First-principles data

D022 TiAl3, Bi incorporated on the Al sublattice (site 2 of 2), on 1 of 27 sublattice sites | vdW-DF3-opt1 | density of electronic states g(E) within roughly 0.4 eV on either side of the Fermi level 0.406 states/eV per atom
VW4O12 in I4/mmm, neutral B interstitial, 34-atom cell | DFT (r2SCAN) | density of electronic states g(E) within roughly 0.4 eV on either side of the Fermi level 0.278 states/eV per atom | spin polarisation near the Fermi level 27.43 % | total spin magnetic moment of the cell 5.76 Bohr magnetons | largest single-site spin moment (m_max) 2.369 Bohr magnetons
SrAlSi2 in P-3m1, neutral H interstitial, 32-atom cell | hybrid DFT (HSE06) | density of electronic states g(E) within roughly 0.4 eV on either side of the Fermi level 0.133 states/eV per atom
trigonal ZrNb2Si2C5 in P3m1, Sn_C (next to 4 Nb), 1 in 20 | AM05 | density of electronic states g(E) within roughly 0.4 eV on either side of the Fermi level 0.271 states/eV per atom